DFT results

Na2Ag2CdBr6 (C2/m) by r²SCAN+rVV10 => energy above the ground-state hull 21 meV per atom, atomization energy per atom 2.79 eV atom⁻¹, density 4.93 g/cc